{"formula": "TaSiC2", "sg": "#156", "xc": "DFT-PBEsol", "volume of the conventional unit cell (12 atoms) [Å³]": 146.0}
{"formula": "EuUS2", "sg": "R-3m", "xc": "DFT (r2SCAN)", "volume of the conventional unit cell (hexagonal axes) [Å³]": 280.9, "number of atoms in the cell": 12, "volume per atom [Å³]": 23.41}
{"formula": "(B4P5H20)(BF4)", "sg": "#1", "xc": "DFT (r2SCAN)", "volume of the conventional unit cell [Å³]": 391.7, "number of atoms in the cell": 34}
{"formula": "MgGeN2", "sg": "#156", "xc": "DFT-PBEsol", "volume of the conventional unit cell [Å³]": 48.45, "number of formula units Z": 1, "volume per atom [Å³]": 12.11}
{"formula": "Ba4ScWReO12", "sg": "R3m", "xc": "DFT (r2SCAN)", "volume of the conventional unit cell (hexagonal axes) [Å³]": 803.7, "number of atoms in the cell": 57}
{"formula": "altaite (PbTe)", "xc": "SCAN", "volume of the conventional unit cell (Z = 4) [Å³]": 272.7, "volume per atom [Å³]": 34.09}
{"formula": "CaHCl", "sg": "#194", "xc": "PET-OMAD-S (machine-learned potential)", "volume of the conventional unit cell [Å³]": 98.69, "number of formula units Z": 2, "volume per atom [Å³]": 16.45}
{"formula": "Rb2Li2HgCdS4", "sg": "P-4m2", "xc": "DFT (r2SCAN)", "volume of the conventional unit cell [Å³]": 244.4, "number of atoms in the cell": 10}